Computed values

When thiospinel Co$_{2}$FeS$_{4}$ is calculated with r2SCAN, the maximum spin moment within an atomic sphere is 3.01 μB. We ran rVV10 on orthorhombic ordered Ta$_{3}$Te$_{1.5}$S$_{0.5}$ (space group Amm2, #38) (uniaxially strained by -3% along [010]) (remark: doubtful) and found that its E(ε) − E(0) is 12.47 meV atom⁻¹. When the (11-21) face of ErCu4Be (space group P-6m2, no. 187) is calculated with r2SCAN, the surface energy is 1.61 J m⁻². We ran r2SCAN on tetragonal LaAuIn$_{6}$ (space group P4/mmm, #123) and found that its absorptive part of the interband relative permittivity at 3 eV is 16 and its absorptive part of the interband relative permittivity at 5 eV is 3.9. We ran r2SCAN on LSO (LSO) and found that its hole eff. mass (c direction) is 1.4 m_e. When orthorhombic ordered Sr$_{0.75}$Ca$_{0.25}$Se (space group Cmmm, #65) is calculated with r2SCAN+rVV10, the shear modulus is 32.1 GPa, the Young's modulus of elasticity is 78.8 GPa, the transverse contraction ratio is 0.23, the calculated density is 4.39 g/cc, the bulk modulus −V(∂P/∂V) is 48.3 GPa and the universal anisotropy index A^U is 0.61. We ran r2SCAN on tetragonal Fe$_{2}$Pt$_{3}$Cu (space group P4/mmm, #123) and found that its iron 3d density of states at the Fermi energy per eV per iron atom is 0.88, its platinum 5d density of states at the Fermi energy per eV per platinum atom is 0.31 and its copper 3d density of states at the Fermi energy per eV per copper atom is 0.20. When rhombohedral LiGeNO (space group R3m, #160) is calculated with SevenNet-l3i5 (machine-learned potential), the K$_{0}$ is 94 GPa.